Computed values

| formula | symmetry | method | calculated least direct gap [eV] | calculated band gap with spin-orbit coupling [eV] | calculated least direct gap with spin-orbit coupling [eV] |
|---|---|---|---|---|---|
| TlLaSeS | No. 160 | HSE | 2.92 | 2.33 | 2.75 |